crystal; symmetry; theory; remark; result; experimental value
HfV6P4; P-6m2; r2SCAN meta-GGA; -; "density 6.832 g/cm³; mean distance to the nearest neighbour 2.417 Å; lattice constant a 7.235 Å; lattice constant c 3.260 Å; mean distance from the V site to its first shell of neighbours 2.566 Å"; -
triclinic Al2TiV2O10; P-1; r²SCAN+U; -; "density 3.62 g/cm³; energy above competing phases 57 meV/atom"; -
rhombohedral Ca2NiMoO6; R3; r²SCAN+U; -; "density 4.41 g/cm³; energy above competing phases 131 meV/atom"; -
Al31SiO48; R3; r2SCAN meta-GGA; -; "density 3.96 g/cm³; energy above competing phases 61 meV/atom; cohesive energy 6.38 eV/atom; states at Fermi level 0.03 per eV per atom"; -
trigonal In3AlN4; P3m1; r2SCAN meta-GGA; -; "density 6.22 g/cm³; cohesive energy 4.12 eV/atom"; -
amorphous Zr57Nb43 oxide; -; r²SCAN+rVV10; a learned potential made the glass; "density 5.149 g/cm³; Young's modulus 111.354 GPa; mean coordination of the cations 6.337; mean bond length 2.079 Å; formation energy -3.287 eV/atom"; -
rhombohedral Cs4BaCl6; R-3c; r2SCAN meta-GGA; -; "density 3.30 g/cm³; energy above competing phases 23 meV/atom; cohesive energy 3.56 eV/atom"; -
Li2LaFe4As4; I4/mmm; r2SCAN meta-GGA; -; "density 5.93 g/cm³; energy above competing phases 23 meV/atom; cohesive energy 3.98 eV/atom; states at Fermi level 0.19 per eV per atom"; -
B2 InLa; -; r2SCAN meta-GGA; -; "density 6.804 g/cm³; mean distance to the nearest neighbour 3.426 Å; lattice constant a 3.956 Å; mean distance from the In site to its 8 nearest neighbours 3.426 Å"; a = 3.985 Å (CsCl type, 298 K)
monoclinic Mg2NbN3; P21/c; r2SCAN meta-GGA; -; "density 4.83 g/cm³; energy above competing phases 12 meV/atom; cohesive energy 5.27 eV/atom"; -
cubic double perovskite Ba2CaReO6; -; r2SCAN meta-GGA; -; density 6.75 g/cm³; -
cubic cesium hafnium iodide; Fm-3m; r²SCAN+rVV10; -; "density 5.16 g/cm³; energy above competing phases -69 meV/atom; cohesive energy 3.34 eV/atom"; -